r²SCAN run on TaRh2Pt3 (No. 70) finished: average net Bader charge per Ta atom = 1.76 e, average net Bader charge per Rh atom = -0.07 e, average net Bader charge per Pt atom = -0.54 e
r²SCAN run on Na3NdTb2S6 (No. 12) finished: ΔHf = -2.1 eV per atom
HISS run on NpBr4 (neptunium tetrabromide) (No. 141) finished: net magnetization = 0.6 μ_B/atom
r²SCAN run on NaMgCuH4 (No. 11) finished: hole effective mass along the b axis = 0.88 m0, hole eff. mass (3° from a) = 1.3 m0, mh at 3° to the (001) plane normal = 2.0 m0
phonons alone in r2SCAN, at 300 K run on HfTi3Ir4GeSb3 (P-4m2) finished: electron λ_mfp(300 K) = 1.8 nm
r2SCAN+rVV10 with HSE06 band edges run on calcium selenide (100)/RbLuSe2 (0001) heterojunction finished: VBO (CaSe relative to RbLuSe2) = -2.73 eV, CBO (CaSe relative to RbLuSe2) = -2.54 eV
r²SCAN run on Fr2AgF4 (No. 64) finished: energy above the convex hull = 0.0 meV/atom, volumetric mass density = 6.71 g/cm³, heat of formation with spin-orbit effects included = -2.276 eV per atom
r²SCAN run on Pd4GeSi (No. 123) finished: softest optical mode frequency at q = 0 (negative if unstable) = 97.68 cm⁻¹
HSE06 run on ScIr3Al2 (P4/mmm) finished: calculated band gap = 0.0 eV
r2SCAN+U+rVV10 run on Na2MnBr2Cl2 (Cmmm) finished: electron effective mass along c = 0.70 m0
r²SCAN run on Ni3Ga3Ge2 (No. 166) finished: shear modulus = 61 GPa, modulus of elasticity in tension = 159 GPa
r2SCAN+U and HSE06 run on RbV5S8 (No. 8) (remark: signs depend on the cell's orientation) finished: piezoelectric coefficient d11 = 6.4 pC/N, piezoelectric coefficient d12 = 9.5 pC/N, piezoelectric coefficient d13 = -0.8 pC/N, piezoelectric coefficient d14 = 0.5 pC/N, piezoelectric coefficient d15 = 3.8 pC/N, piezoelectric coefficient d16 = -3.1 pC/N
r2SCAN with HSE06 band edges run on LiTiF5 (No. 15), O_F, site 4e at 0 0.93 0.25 (remark: further charges may be stable) finished: 0–0 transition energy for electron capture starting from charge state 0 = 3.72 eV, lattice reorganization energy λ (e⁻ capture, initial q = 0) = 2.56 eV, avg. phonon energy (e⁻ capture at q = 0) = 54 meV, lower limit of the Huang-Rhys parameter for electron capture at q = 0 = 47.0, classical activation energy for non-radiative electron capture by a centre of charge 0 = 0.13 eV
r²SCAN run on CaZrCo4P4 (P4/mmm) finished: (ρλ)_max (worst transport axis) = 22.0 ×10⁻¹⁶ Ω m², spin polarization of the current = 38 %
r2SCAN+rVV10 run on LiSiH6I (No. 1) finished: average net Bader charge per Li atom = 0.90 e, average net Bader charge per Si atom = 2.74 e, average net Bader charge per H atom = -0.46 e, average net Bader charge per I atom = -0.85 e
r2SCAN+rVV10 run on La3GaO (No. 221) finished: ΔHf = -1.6 eV per atom